MACE-MPA-0 (machine-learned potential) predicts that Ni3PtCoFeV2 (#44) has a volume of the unit cell of 195.2 Å³ and a number of atoms in the cell of 16.
DFT-PBE gives Co2Zn (Fd-3m) a unit cell volume (Z = 8) of 299.8 Å³.
r2SCAN+SOC predicts that Cu3Ag2Ge (#166) has a cell volume V (hexagonal axes) of 253.6 Å³, a number of formula units Z of 3 and a volume per atom of 14.09 Å³.
MACE-MPA-0 (machine-learned potential) predicts that Al4BaS7 (#15) has a unit cell volume (Z = 4) of 1226 Å³.